At the r2SCAN+rVV10 level, tetragonal Y2PbO2 [I4/mmm] shows a total magnetic moment per atom of 0.00 μB per atom.
At the DFT-PBEsol level, trigonal Mg2B [P-3m1] shows a total magnetic moment per atom of 0.00 μB per atom.
According to HISS, AcCuF6 [C2/m] (at 10 GPa) has a total magnetic moment per atom of 0.00 μB per atom.
According to DFT-HSE06, perovskite CrTlO3 has a total magnetic moment per atom of 0.00 μB per atom.
At the DFT-HSE06 level, RbCu3O2 [C2/m] shows a total magnetic moment per atom of 0.00 μB per atom.
At the DFT-HSE06 level, Hg(OH)F [P212121] shows a total magnetic moment per atom of 0.00 μB per atom.
At the DFT-r2SCAN level, tetragonal GaIn4Ba5 [P4/mmm] shows a total magnetic moment per atom of 0.00 μB per atom.
According to DFT-r2SCAN, tetragonal Ni2LaGeSb [P4/nmm] has a total magnetic moment per atom of 0.00 μB per atom.
According to r2SCAN+U, monoclinic RuCo2Sr6O12 [C2/m] has a total magnetic moment per atom of 0.29 μB per atom.
At the DFT-HSE06 level, tetragonal Co2RhTi3 [P4/mmm] shows a total magnetic moment per atom of 0.41 μB per atom.
According to r2SCAN+rVV10, rhombohedral UY3Cs4Te8 [R-3m] has a total magnetic moment per atom of 0.19 μB per atom.
At the DFT-r2SCAN level, triclinic Nb5TiSc6O24 [P-1] (remark: the magnetic order is undecided) shows a total magnetic moment per atom of 0.03 μB per atom.
At the optPBE-vdW level, a (001) slab of monoclinic Co2Mn3 [C2/c] (8.7-Å-thick slab) (remark: doubtful) shows a total magnetic moment per atom of 0.80 μB per atom.
At the DFT-r2SCAN level, Mo2Ni3Si [P63/mmc] (remark: the magnetic order is undecided) shows a total magnetic moment per atom of 0.00 μB per atom.
At the DFT-r2SCAN level, CoPt6Ge [Fmmm] shows a total magnetic moment per atom of 0.00 μB per atom.
At the rev-vdW-DF2+U level, Cs2CrClBr5 [I4mm] (-2.4% biaxial strain in the (001) plane) shows a total magnetic moment per atom of 0.30 μB per atom.
At the r2SCAN+rVV10 level, triclinic Al4GeSe3S [P1] shows a total magnetic moment per atom of 0.00 μB per atom.
According to HSE12s, monoclinic Sn2Au3Co3 [Pm] has a total magnetic moment per atom of 0.00 μB per atom.
At the HSE06+D3 level, zincblende CuBr shows a total magnetic moment per atom of 0.00 μB per atom.
At the DFT-r2SCAN level, CaVNiAs2 [I-4m2] shows a total magnetic moment per atom of 0.00 μB per atom.
According to DFT-r2SCAN, BaSr2IF5 [P4/nmm] has a total magnetic moment per atom of 0.00 μB per atom.
At the DFT-r2SCAN level, tetragonal Mn4Ca4P4CN3 [I4mm] shows a total magnetic moment per atom of 0.37 μB per atom.
At the DFT-r2SCAN level, FePtMn2Co2Ni2 [Amm2] (1 + 1 superlattice) shows a total magnetic moment per atom of 1.86 μB per atom.
At the r2SCAN+U level, orthorhombic FeMnAc2O6 [Cmmm] shows a total magnetic moment per atom of 0.00 μB per atom.
At the PBEsol+SOC level, tetragonal Sn2Ni2CaO7 [I4/mmm] (remark: not the ground state) shows a total magnetic moment per atom of 0.31 μB per atom.
At the r2SCAN+rVV10 level, cubic TaFeF6 [Fm-3m] (under uniaxial strain of -2% in the [001] direction) shows a total magnetic moment per atom of 0.38 μB per atom.
At the DFT-r2SCAN level, rhombohedral Pt2Li [R-3m] shows a total magnetic moment per atom of 0.00 μB per atom.
At the HSE06+D3(BJ) level, rhombohedral MoVS2Te2 [R3m] shows a total magnetic moment per atom of 0.17 μB per atom.
According to DFT-r2SCAN, Rb2K3IrO6 [C2/m] has a total magnetic moment per atom of 0.00 μB per atom.
According to DFT-r2SCAN, tetragonal AgCsF3 [I4/mmm] has a total magnetic moment per atom of 0.00 μB per atom.
According to r2SCAN+U+rVV10, monoclinic TiMn5O12 [C2/m] has a total magnetic moment per atom of 0.83 μB per atom.
At the DFT-r2SCAN level, hexagonal AuZr2C [P63/mmc] shows a total magnetic moment per atom of 0.00 μB per atom.